Simulation summary

Crystal, Space group, System, Theory, Work function [eV]
V6Si5, Ibam, "(010) surface, ending in half a plane of Si over VSi", r²SCAN, 4.44
ZrTiCu, I4mm, (110) surface, r²SCAN, 3.88
tetragonal Co5TiSc4(110), "P4/mmm, #123", -, r²SCAN, 4.12
hexagonal Bi2Zr6Mg(10-10), "P-62m, #189", 13.5 Å thick film, r2SCAN+SOC, 3.47
orthorhombic Pt2TbSi(010), "Pnma, #62", "TbSi-terminated, with Pt beneath", r²SCAN, 3.08
LaB2C2, P4/mbm, "(001) surface, ending in La over B2C2", r²SCAN, 3.38
Sr3InO, Pm-3m, "(110) surface, ending in 1.5 Sr (out of 2 Sr) over SrInO", r2SCAN+rVV10, 2.88
monoclinic Pt2Y6C(10-2), "P2_1/c, #14", -, r²SCAN, 3.14
tetragonal Al2Ag5(110), "I4/mmm, #139", 6.5 Å thick film, GGA-PBEsol, 4.42
CuAl, -, "film, in (010) orientation,, ~8 Å thick, indexed on the ordered crystal's axes, outermost Al replaced by In", r²SCAN, 4.32
TiZr2Te6, -, "neutral Ti-on-Zr antisite defect in a sheet, supercell size: 27 atoms", r²SCAN, 5.04
monoclinic CrWV3(001), "C2/m, #12", 11.7 Å thick film, HSE, 3.70
trigonal Zn2Pt2LaBa(10-11), "P-3m1, #164", "Zn-terminated, with Pt beneath", r²SCAN, 3.52
monoclinic Co2Zr2Sc3(20-1), "C2/m, #12", "Zr-terminated, with Sc beneath", r²SCAN, 3.12
orthorhombic GaRh2La2(110), "Cmce, #64", "terminated by a half layer of Ga, with LaRh beneath", r²SCAN, 3.04
rhombohedral Al2Nb5C3(01-12), "R-3m, #166", -, r²SCAN, 3.99
trigonal AlGa2Ni2(02-21), "P-3m1, #164", non-spin-polarized, r²SCAN, 4.32
Ag2BiS3, P-1, "(212) surface, ending in Ag2BiS2 (out of Ag2BiS3) over Ag2BiS3", r²SCAN, 5.15
half-Heusler BiAuCa(110), -, "BiAuCa-terminated, with BiAuCa beneath", r2SCAN+rVV10, 3.44
hexagonal GaFe3Ge2(10-11), "P6/mmm, #191", "Ge-terminated, with FeGa beneath", r²SCAN, 4.77
tetragonal Zn2V(103), "I4/mmm, #139", -, r²SCAN, 4.59
Ni3B, Pnma, "(031) surface, no spin", GGA-PBEsol, 5.21
monoclinic Ti3La6O5Se9(201), "C2/m, #12", "terminated by a half layer of Se, with Ti, 2 Se and TiSe beneath", r²SCAN, 4.99
orthorhombic AgCa2Si3(010), "Fmmm, #69", -, r²SCAN, 2.01